Crystal; Space group; System; Method; Result
Cs₂KRbMg₂Cd₂Sb₄; #42; +2.4% axial strain in the [100] direction; HSE06; "distance from Rb to its farthest first-shell neighbor 4.411 angstrom; mean transverse strain ε_trans -0.617 %"
Rb4AlGa3Si2Ge2; Imm2; -; r2SCAN; distance from Rb to its farthest first-shell neighbor 4.251 angstrom